compound; symmetry; case; functional; remark; result
La6MgGe2S14; P3, #143; -; r²SCAN; -; "5d-projected electron count per La site in the occupied bands 1.7; 4f-projected electron count per La site in the occupied bands 0.2; La 4f-band center vs. VBM (occupied states) -1.38 eV; 4s-projected electron count per Ge site in the occupied bands 1.2; Ge 4s-band center vs. VBM (occupied states) -9.97 eV; 4p-projected electron count per Ge site in the occupied bands 2.2"
AlGaN2 (0001) with a Mo2B overlayer; -; -; r²SCAN with HSE06 band edges; this method failed its lab check; "n-type barrier height 1.28 eV; p-type barrier height 2.90 eV"
SiO2 (101) (I-42d) grown on rhombohedral Fe2O3 (0001); -; -; r²SCAN+rVV10 with HSE06 band edges; -; "valence band offset ΔEv (positive if lower in Fe2O3) -0.98 eV; conduction band offset ΔEc (positive if lower in Fe2O3) 3.41 eV"
Au3VTe4; P-43m, #215; -; PBEsol; doubtful: two programs disagree under PBEsol; linear CTE α_avg (300 K) 6.781 ×10⁻⁶ K⁻¹
K3Na2AuO2Te; P-4m2, #115; -2% biaxial strain in the (001) plane; LDA; -; calculated E_gap 1.42 eV
TiTa2VC4; P2/m, #10; -; r²SCAN; -; worst-axis ρ0λ 21.6 ×10⁻¹⁶ Ω m²
Ba2AuP; R3m, #160; -; HSE06; -; "calculated min. direct gap 1.32 eV; calculated E_gap with SO coupling 1.18 eV; calculated minimum vertical band gap in the presence of SOC 1.27 eV"
TlPdF6; P-1, #2; -; HSE06; -; calculated E_gap 2.31 eV